DFT results

Si3C5 (P-43m) by Tersoff (force field) -> volume of the unit cell 73.24 Å³, number of formula units Z 1, volume per atom 9.155 Å³
ScGe2 (Cmcm) by HISS -> volume of the unit cell 217.7 Å³, number of atoms in the cell 12